DFT results

PBEsol run on Ti5In4Al in P4/mmm finished: lowest plasma frequency of any direction = 2.10 eV, highest plasma frequency of any direction = 4.41 eV, plasma frequency along a = 4.41 eV, plasma frequency along b = 4.41 eV, plasma frequency along c = 2.10 eV, root-mean-square Fermi velocity = 3.28 10⁵ m/s
r2SCAN run on CuNbTe₂ in P2₁/m, No. 11 finished: lowest plasma frequency of any direction = 1.40 eV, highest plasma frequency of any direction = 2.45 eV, root-mean-square Fermi velocity = 3.21 10⁵ m/s, resistivity times mean free path = 41.4 10⁻¹⁶ Ω m², resistivity times mean free path, along the best axis = 28.3 10⁻¹⁶ Ω m², resistivity times mean free path, along the worst axis = 74.3 10⁻¹⁶ Ω m²